crystal, space group, theory, result
orthorhombic Ba2BiSb, Amm2, r2SCAN+rVV10, "Drude plasma frequency 1.43 eV; rms band velocity at the Fermi level 3.56 ×10⁵ m/s; product of electrical resistivity ρ and carrier mean free path λ 92.9 ×10⁻¹⁶ Ω m²; ωp,min 0.77 eV; largest principal plasma frequency 2.20 eV; resistivity × MFP along the best axis 42.9 ×10⁻¹⁶ Ω m²"
orthorhombic ErPdSi, Pmmn, r2SCAN, "Drude plasma frequency 3.22 eV; rms band velocity at the Fermi level 5.02 ×10⁵ m/s; product of electrical resistivity ρ and carrier mean free path λ 25.1 ×10⁻¹⁶ Ω m²; ωp,min 2.63 eV; largest principal plasma frequency 3.99 eV; resistivity × MFP along the best axis 17.0 ×10⁻¹⁶ Ω m²"
MgNbPd4, C2/m, r2SCAN, "Drude plasma frequency 4.79 eV; rms band velocity at the Fermi level 5.28 ×10⁵ m/s; product of electrical resistivity ρ and carrier mean free path λ 11.9 ×10⁻¹⁶ Ω m²; ωp,min 3.62 eV; largest principal plasma frequency 6.41 eV; resistivity × MFP along the best axis 6.83 ×10⁻¹⁶ Ω m²"
MgHf5Co6, Immm, r2SCAN, "Drude plasma frequency 3.22 eV; rms band velocity at the Fermi level 4.51 ×10⁵ m/s; product of electrical resistivity ρ and carrier mean free path λ 22.7 ×10⁻¹⁶ Ω m²; ωp,min 2.80 eV; largest principal plasma frequency 3.47 eV; resistivity × MFP along the best axis 19.8 ×10⁻¹⁶ Ω m²"
trigonal HfPd3Al2, P-3m1, r2SCAN, "Drude plasma frequency 4.20 eV; rms band velocity at the Fermi level 5.15 ×10⁵ m/s; product of electrical resistivity ρ and carrier mean free path λ 15.3 ×10⁻¹⁶ Ω m²; ωp,min 3.67 eV; largest principal plasma frequency 4.44 eV; resistivity × MFP along the best axis 13.9 ×10⁻¹⁶ Ω m²"
CaPd3, Pm-3m, r2SCAN, Drude plasma frequency 4.34 eV; rms band velocity at the Fermi level 4.17 ×10⁵ m/s; product of electrical resistivity ρ and carrier mean free path λ 13.6 ×10⁻¹⁶ Ω m²
orthorhombic Fe3CoNi2, Cmmm, r2SCAN, "Drude plasma frequency 6.33 eV; rms band velocity at the Fermi level 5.02 ×10⁵ m/s; product of electrical resistivity ρ and carrier mean free path λ 9.17 ×10⁻¹⁶ Ω m²; ωp,min 6.24 eV; largest principal plasma frequency 6.48 eV; resistivity × MFP along the best axis 8.34 ×10⁻¹⁶ Ω m²"
YRh2Zn, Fm-3m, r2SCAN, Drude plasma frequency 5.17 eV; rms band velocity at the Fermi level 5.70 ×10⁵ m/s; product of electrical resistivity ρ and carrier mean free path λ 11.0 ×10⁻¹⁶ Ω m²